DFT results

crystal & space group & system & method & remark & result \\
\hline
Pt0.75Ni0.25Si & Pnma, No. 62 & random substitutional alloy & r2SCAN & - & formation energy from the elements -0.63 eV per atom \\
RbNa2Cu3P2 & R-3m, No. 166 & - & r2SCAN & - & first-neighbor distance r(Cu–P) 2.24 Å; first-neighbor distance r(Na–P) 3.07 Å; first-neighbor distance r(Rb–Na) 3.45 Å \\
CaAl2GeO6 & R-3, No. 148 & - & r2SCAN & - & mean Bader atomic volume of calcium 13.1 Å3; mean Bader atomic volume of aluminum 3.2 Å3; mean Bader atomic volume of germanium 6.1 Å3; mean Bader atomic volume of oxygen 14.8 Å3 \\
La2Au6Ga3 & R-3c, No. 167 & - & r2SCAN & - & La 5d contribution to N(EF) in states per eV per La atom 1.14; La 4f contribution to N(EF) in states per eV per La atom 0.12; Au 5d contribution to N(EF) in states per eV per Au atom 0.081; Ga 4s contribution to N(EF) in states per eV per Ga atom 0.083; Ga 4p contribution to N(EF) in states per eV per Ga atom 0.40 \\
Tl2HgSnI4 & C2/m & - & r2SCAN+rVV10 & - & distance to the convex hull 31 meV/atom; crystal binding energy relative to isolated atoms 2.38 eV per atom; ρ 6.80 g cm⁻³; energy of formation including the spin-orbit interaction -0.477 eV per atom \\
LaNi5B2 & Immm, No. 71 & - & r2SCAN & - & Re(ε) at 633 nm -6.4; imaginary part of the relative permittivity at 633 nm 25 \\
TbMoO4F & P2_1/c, No. 14 & at a temperature of 600 K & r2SCAN & - & cubic anharmonic force as a percentage of the harmonic force at classical thermal displacements 20; four-phonon percentage of the total scattering rate of heat-carrying phonons 28; percentage contribution of tunneling to thermal conductivity 34 \\
amorphous 64.5SiO2·24.5La2O3·4.5Al2O3·6.5TiO2 & - & - & r2SCAN & a learned potential made the glass & formation energy per atom -3.278 eV per atom \\
Ta6Zn7 & R-3m, No. 166 & (10-11)-oriented surface, outermost layer half a layer of Ta, subsurface 2 Zn & r2SCAN & - & workfunction 4.48 eV \\
TiTaWRu & P4mm, No. 99 & - & r2SCAN & - & second-order elastic constant C11 375 GPa; second-order elastic constant C12 193 GPa; second-order elastic constant C13 154 GPa; second-order elastic constant C33 399 GPa; second-order elastic constant C44 91.8 GPa; second-order elastic constant C66 88.3 GPa \\
Co2IrAl4 & R-3m & - & r2SCAN & - & Re(ε) at 633 nm -1.9; imaginary part of the relative permittivity at 633 nm 12 \\
Y3IrPt2In2Sn & Amm2, No. 38 & 119Sn Mössbauer spectroscopy & r2SCAN & - & Sn isomer shift relative to CaSnO3 or SnO2 1.64 mm/s; QS(Sn) 0.16 mm/s; tin electric field gradient (Vzz) -1.97 ×10²¹ V/m²; asymmetry parameter η of the Sn EFG tensor 0.21 \\